V2ZnMgF10 [C2] by MACE-MPA-0 (machine-learned potential) -> volume of the conventional unit cell 367.0 Å³, number of atoms in the cell 28
rock-salt CsF [Fm-3m] by AM05 -> volume of the conventional unit cell (Z = 4) 221.2 Å³, volume per atom 27.65 Å³
CdSn2O2Cl2 [C2/m] by BEEF-vdW -> volume of the conventional unit cell (14 atoms) 336.2 Å³
Ti4MgN5 [Immm] by DFT (r2SCAN) -> volume of the conventional unit cell 190.2 Å³, number of formula units Z 2, volume per atom 9.510 Å³
Ni2NF [P-4m2] by PET-OMAD-S (machine-learned potential) -> volume of the conventional unit cell 39.81 Å³, number of formula units Z 1
AgCsSiTe3 [P213] by DFT (r2SCAN) -> volume of the conventional unit cell (Z = 12) 2830 Å³
YInScN3 [C2/m] by DFT-LDA -> volume of the conventional unit cell 298.0 Å³, number of atoms in the cell 24
1T-ZrS2 [P-3m1] by rev-vdW-DF2 -> volume of the conventional unit cell 67.38 Å³, number of formula units Z 1, volume per atom 22.46 Å³
NbTaAu2Ag4Se4S4 [Pmm2] by DFT (PBEsol) -> volume of the conventional unit cell 428.0 Å³, number of atoms in the cell 16, volume per atom 26.75 Å³
K2NiF4-type Ca2SiO4 [I4/mmm] by rigid-ion Morse (force field) -> volume of the conventional unit cell 154.0 Å³, number of atoms in the cell 14
PtPd5Ta4 [Cmmm] by hybrid DFT (HSE06) -> volume of the conventional unit cell 316.8 Å³, number of formula units Z 2
ordoñezite (ZnSb2O6) by DFT (PBEsol) -> volume of the conventional unit cell (Z = 2) 205.4 Å³, volume per atom 11.41 Å³